Simulation summary

CaMgGe (space group P4/nmm, tetragonal) | HSEsol | conventional cell volume (6 atoms): 139.4 Å³